Calculated properties

C20H8Br2O2 (P21/c) was studied in r2SCAN+rVV10 shifted to the HSE06 gap, where its calculated absorption onset relative to the band gap equals 0.02 eV, its direct absorption onset at α = 10 μm⁻¹ equals 3.33 eV, its absorption coefficient at 589 nm from direct transitions equals 1.4 per μm and its photovoltaic efficiency limit of a 0.5 μm film from direct optical transitions equals 18.3 %. Within r2SCAN shifted to the HSE06 gap, monoclinic AgCmS2 (P21/c) is found to have a calculated absorption onset relative to the band gap of 0.48 eV, a direct absorption onset at α = 10 μm⁻¹ of 2.79 eV, an absorption coefficient at 589 nm from direct transitions of 0.00 per μm and a photovoltaic efficiency limit of a 0.5 μm film from direct optical transitions of 10.4 %. trigonal PuCuSbH (P3m1) was studied in r2SCAN shifted to the HSE06 gap, where its calculated absorption onset relative to the band gap equals 0.51 eV, its direct absorption onset at α = 10 μm⁻¹ equals 1.08 eV, its absorption coefficient at 589 nm from direct transitions equals 34 per μm and its photovoltaic efficiency limit of a 0.5 μm film from direct optical transitions equals 10.4 %. Within r2SCAN+U shifted to the HSE06 gap, hexagonal Zn2Cr3O8 (P63mc) is found to have a calculated absorption onset relative to the band gap of 0.06 eV, a direct absorption onset at α = 10 μm⁻¹ of 2.02 eV, an absorption coefficient at 589 nm from direct transitions of 17 per μm and a photovoltaic efficiency limit of a 0.5 μm film from direct optical transitions of 22.5 %. Within r2SCAN+rVV10 shifted to the HSE06 gap, Cs4CuAgAs2 (C2/m) is found to have a calculated absorption onset relative to the band gap of 0.22 eV, a direct absorption onset at α = 10 μm⁻¹ of 2.40 eV, an absorption coefficient at 589 nm from direct transitions of 3.6 per μm and a photovoltaic efficiency limit of a 0.5 μm film from direct optical transitions of 23.2 %. monoclinic RbAgYCl6 (C2) was studied in r2SCAN+rVV10 shifted to the HSE06 gap, where its calculated absorption onset relative to the band gap equals 0.12 eV, its direct absorption onset at α = 10 μm⁻¹ equals 2.54 eV, its absorption coefficient at 589 nm from direct transitions equals 0.28 per μm and its photovoltaic efficiency limit of a 0.5 μm film from direct optical transitions equals 13.8 %. YAg3Se3 (R-3) was studied in r2SCAN shifted to the HSE06 gap, where its calculated absorption onset relative to the band gap equals 0.09 eV, its direct absorption onset at α = 10 μm⁻¹ equals 2.75 eV, its absorption coefficient at 589 nm from direct transitions equals 6.0 per μm and its photovoltaic efficiency limit of a 0.5 μm film from direct optical transitions equals 27.1 %. Within r2SCAN shifted to the HSE06 gap, monoclinic Ba(O2)3 (C2/c) is found to have a calculated absorption onset relative to the band gap of 0.09 eV, a direct absorption onset at α = 10 μm⁻¹ of 1.50 eV, an absorption coefficient at 589 nm from direct transitions of 36 per μm and a photovoltaic efficiency limit of a 0.5 μm film from direct optical transitions of 28.1 %. Within r2SCAN shifted to the HSE06 gap, monoclinic Ca2ZnAsN (P21/m) is found to have a calculated absorption onset relative to the band gap of 0.41 eV, a direct absorption onset at α = 10 μm⁻¹ of 2.78 eV, an absorption coefficient at 589 nm from direct transitions of 1.6 per μm and a photovoltaic efficiency limit of a 0.5 μm film from direct optical transitions of 19.0 %. tetragonal MnNbMoO6 (P42nm) was studied in r2SCAN+U shifted to the HSE06 gap, where its calculated absorption onset relative to the band gap equals 0.14 eV, its direct absorption onset at α = 10 μm⁻¹ equals 2.25 eV, its absorption coefficient at 589 nm from direct transitions equals 9.0 per μm and its photovoltaic efficiency limit of a 0.5 μm film from direct optical transitions equals 22.7 %. monoclinic C5H5CuN6O (P21/c) was studied in r2SCAN+rVV10 shifted to the HSE06 gap, where its calculated absorption onset relative to the band gap equals 0.08 eV, its direct absorption onset at α = 10 μm⁻¹ equals 3.05 eV, its absorption coefficient at 589 nm from direct transitions equals 3.1 per μm and its photovoltaic efficiency limit of a 0.5 μm film from direct optical transitions equals 30.4 %. Within r2SCAN+rVV10 shifted to the HSE06 gap, MnSbTe2I (C2/m) is found to have a calculated absorption onset relative to the band gap of 0.19 eV, a direct absorption onset at α = 10 μm⁻¹ of 1.92 eV, an absorption coefficient at 589 nm from direct transitions of 23 per μm and a photovoltaic efficiency limit of a 0.5 μm film from direct optical transitions of 24.0 %. rhombohedral NaNi2RuO6 (R3) was studied in r2SCAN+U shifted to the HSE06 gap, where its calculated absorption onset relative to the band gap equals 0.21 eV, its direct absorption onset at α = 10 μm⁻¹ equals 2.19 eV, its absorption coefficient at 589 nm from direct transitions equals 0.00 per μm and its photovoltaic efficiency limit of a 0.5 μm film from direct optical transitions equals 17.3 %. Within r2SCAN shifted to the HSE06 gap, monoclinic Li3Tc2O6 (C2/m) is found to have a calculated absorption onset relative to the band gap of 0.09 eV, a direct absorption onset at α = 10 μm⁻¹ of 0.67 eV, an absorption coefficient at 589 nm from direct transitions of 19 per μm and a photovoltaic efficiency limit of a 0.5 μm film from direct optical transitions of 12.6 %. Within r2SCAN shifted to the HSE06 gap, trigonal Sr3Cu2RhO9 (P-3m1) is found to have a calculated absorption onset relative to the band gap of 0.10 eV, a direct absorption onset at α = 10 μm⁻¹ of 1.22 eV, an absorption coefficient at 589 nm from direct transitions of 74 per μm and a photovoltaic efficiency limit of a 0.5 μm film from direct optical transitions of 29.4 %. Within r2SCAN shifted to the HSE06 gap, orthorhombic La2TaON3 (Immm) is found to have a calculated absorption onset relative to the band gap of 0.65 eV, a direct absorption onset at α = 10 μm⁻¹ of 2.63 eV, an absorption coefficient at 589 nm from direct transitions of 4.0 per μm and a photovoltaic efficiency limit of a 0.5 μm film from direct optical transitions of 17.9 %. Within r2SCAN+rVV10 shifted to the HSE06 gap, Na3Pr2TbTe6 (C2/m) (remark: 4f levels left out) is found to have a calculated absorption onset relative to the band gap of 0.96 eV, a direct absorption onset at α = 10 μm⁻¹ of 2.77 eV, an absorption coefficient at 589 nm from direct transitions of 0.00 per μm and a photovoltaic efficiency limit of a 0.5 μm film from direct optical transitions of 5.9 %. Within r2SCAN+U shifted to the HSE06 gap, triclinic Ba8Fe8O21 (P1) is found to have a calculated absorption onset relative to the band gap of 0.21 eV, a direct absorption onset at α = 10 μm⁻¹ of 2.10 eV, an absorption coefficient at 589 nm from direct transitions of 10 per μm and a photovoltaic efficiency limit of a 0.5 μm film from direct optical transitions of 25.2 %. monoclinic LiAgBi2S4 (P2/m) was studied in r2SCAN shifted to the HSE06 gap, where its calculated absorption onset relative to the band gap equals 0.78 eV, its direct absorption onset at α = 10 μm⁻¹ equals 2.42 eV, its absorption coefficient at 589 nm from direct transitions equals 1.7 per μm and its photovoltaic efficiency limit of a 0.5 μm film from direct optical transitions equals 11.6 %. KCrAs2OSe6 (C2) was studied in r2SCAN+rVV10 shifted to the HSE06 gap, where its calculated absorption onset relative to the band gap equals 0.12 eV, its direct absorption onset at α = 10 μm⁻¹ equals 2.40 eV, its absorption coefficient at 589 nm from direct transitions equals 1.9 per μm and its photovoltaic efficiency limit of a 0.5 μm film from direct optical transitions equals 20.5 %. Mn2HfWO8 (Cmmm) was studied in r2SCAN+U shifted to the HSE06 gap, where its calculated absorption onset relative to the band gap equals 0.30 eV, its direct absorption onset at α = 10 μm⁻¹ equals 4.11 eV, its absorption coefficient at 589 nm from direct transitions equals 0.00 per μm and its photovoltaic efficiency limit of a 0.5 μm film from direct optical transitions equals 4.1 %. Within r2SCAN shifted to the HSE06 gap, monoclinic LaCuSnS3 (P21/m) is found to have a calculated absorption onset relative to the band gap of 0.17 eV, a direct absorption onset at α = 10 μm⁻¹ of 2.95 eV, an absorption coefficient at 589 nm from direct transitions of 1.2 per μm and a photovoltaic efficiency limit of a 0.5 μm film from direct optical transitions of 19.0 %. Within r2SCAN+rVV10 shifted to the HSE06 gap, monoclinic OsBr3Cl (Cc) is found to have a calculated absorption onset relative to the band gap of 0.02 eV, a direct absorption onset at α = 10 μm⁻¹ of 1.10 eV, an absorption coefficient at 589 nm from direct transitions of 9.8 per μm and a photovoltaic efficiency limit of a 0.5 μm film from direct optical transitions of 30.5 %. Within r2SCAN+rVV10 shifted to the HSE06 gap, triclinic AlC3NS2Cl5 (P-1) is found to have a calculated absorption onset relative to the band gap of 0.00 eV, a direct absorption onset at α = 10 μm⁻¹ of 1.48 eV, an absorption coefficient at 589 nm from direct transitions of 0.00 per μm and a photovoltaic efficiency limit of a 0.5 μm film from direct optical transitions of 25.9 %.